Compound  Space group  Theory  Remark  Result  measured
Ag1 La1 O2  P6_3/mmc  r2SCAN  -  ρ 5.95 g/cm³; energy relative to the most stable decomposition products 23 meV/atom; cohesive energy 5.49 eV per atom  -
MnAu2GeS4  I-4  r2SCAN  -  ρ 6.23 g/cm³; energy relative to the most stable decomposition products 135 meV/atom; cohesive energy 3.56 eV per atom  -
Ba1 Cu2 Se2  I4/mmm  r2SCAN  -  ρ 6.53 g/cm³; energy relative to the most stable decomposition products 28 meV/atom; cohesive energy 4.00 eV per atom  -
amorphous (SnO2)0.83(Al2O3)0.088(In2O3)0.082  -  r2SCAN+rVV10  a learned potential made the glass  mass density 6.277 g/cm³; Young's modulus 134.325 GPa; average cation CN 5.742; mean bond distance 2.053 Å; energy of formation ΔE_f -1.932 eV per atom  -
Si1 V1 Zr1  I4/mmm  r2SCAN  -  ρ 5.73 g/cm³; cohesive energy 5.81 eV per atom; density of states at the Fermi level 0.424 per eV per atom  -
In2 Sr1  P4/nmm  r2SCAN  -  ρ 5.600 g/cm³; nearest-neighbor distance averaged over all atoms 3.215 Å; unit-cell edge length a 4.857 Å; unit-cell edge length c 7.975 Å; mean distance d_avg of the 4 nearest atoms from the In site 3.074 Å  -
Er1 O5 Sb1 Zr1  P2_1/c  r2SCAN+rVV10  -  ρ 7.14 g/cm³; energy relative to the most stable decomposition products 61 meV/atom  -
amorphous Si0.72Ta0.14Y0.14O1.405N0.396  -  a learned potential  -  mass density 3.686 g/cm³; number of atoms per unit volume 72.276 atoms/nm³; average cation coordination 4.476  -
Nb1 O6 Sr1 W1  P2_1/c  r2SCAN  -  ρ 6.46 g/cm³; energy relative to the most stable decomposition products 40 meV/atom; cohesive energy 6.53 eV per atom; density of states at the Fermi level 0.23 per eV per atom  -
As1 Ga1 P2 Sb2  I4mm  r2SCAN  -  ρ 5.631 g/cm³; nearest-neighbor distance averaged over all atoms 2.570 Å; unit-cell edge length a 3.867 Å; unit-cell edge length c 17.75 Å; mean distance d_avg of the 6 nearest atoms from the Sb site 2.842 Å  -
C1 F3 I1  Cmc2_1  HSE06+D3  -  ρ 3.028 g/cm³; nearest-neighbor distance averaged over all atoms 1.495 Å; average distance from the I site to its first coordination shell 2.138 Å  -
HfSSe  P63mc  r2SCAN+D3(BJ)  -  ρ 6.668 g/cm³; nearest-neighbor distance averaged over all atoms 2.583 Å; unit-cell edge length a 3.690 Å; unit-cell edge length c 12.23 Å; mean distance d_avg of the 6 nearest atoms from the Hf site 2.604 Å  -
C1 Ta1  P6_3/mmc  r2SCAN  -  ρ 14.26 g/cm³; energy relative to the most stable decomposition products 27 meV/atom; cohesive energy 8.45 eV per atom; density of states at the Fermi level 0.24 per eV per atom  C1 Ta1 (Fm-3m): cohesive energy = 391 kcal/mol; C1 Ta1 (fcc, Fm-3m): density = 14.48 g/cm³
As7 Ni12 Y2  P-6  r2SCAN  -  ρ 8.20 g/cm³; energy relative to the most stable decomposition products -6 meV/atom; cohesive energy 4.56 eV per atom; density of states at the Fermi level 0.51 per eV per atom  -
C14 Ca5 Fe4 Mg1 O40  P1  r2SCAN+U  -  ρ 2.79 g/cm³; energy relative to the most stable decomposition products 13 meV/atom  -
ilmenite-type LiNbO3  R-3  r2SCAN  -  ρ 4.41 g/cm³; energy relative to the most stable decomposition products 31 meV/atom; cohesive energy 6.07 eV per atom  LiNbO3 (R3c): density = 4.647 g/cm³
C2 Re2 Ta1  R-3m  r2SCAN  -  ρ 16.73 g/cm³; energy relative to the most stable decomposition products 185 meV/atom; cohesive energy 7.81 eV per atom; density of states at the Fermi level 0.33 per eV per atom  -
Hg1 Na2 S4 Si1  I-4  r2SCAN+rVV10  -  ρ 3.52 g/cm³; energy relative to the most stable decomposition products 35 meV/atom; cohesive energy 3.44 eV per atom  -
AgSbO3  F-43m  r2SCAN  -  ρ 6.79 g/cm³; energy relative to the most stable decomposition products -57 meV/atom; cohesive energy 3.94 eV per atom  -
Fe1 Mg2 Mo2 O8 Sc1  Pmma  r2SCAN+U  -  ρ 4.80 g/cm³; energy relative to the most stable decomposition products 17 meV/atom  -
Ca2 O8 Pd3  C2/m  r2SCAN  -  ρ 5.29 g/cm³; energy relative to the most stable decomposition products 5 meV/atom; cohesive energy 4.43 eV per atom  -
Ge2 Ru1 Sn3 Y3  P-62m  r2SCAN  -  ρ 7.149 g/cm³; nearest-neighbor distance averaged over all atoms 2.884 Å; unit-cell edge length a 7.445 Å; unit-cell edge length c 4.206 Å; mean distance d_avg of the 6 nearest atoms from the Sn site 2.918 Å  -
C6H9N3Se2  P21  rVV10  -  ρ 1.806 g/cm³; nearest-neighbor distance averaged over all atoms 1.201 Å; unit-cell edge length a 6.394 Å; unit-cell edge length c 10.48 Å; cell angle beta (conventional cell) 91.44 degrees; average distance from the Se site to its first coordination shell 1.849 Å  -
cubic BaSnO3  Pm-3m  r2SCAN  -  ρ 7.16 g/cm³; energy relative to the most stable decomposition products -36 meV/atom; cohesive energy 5.23 eV per atom  density = 7.23 g/cm³ (cubic, calculated from lattice constant)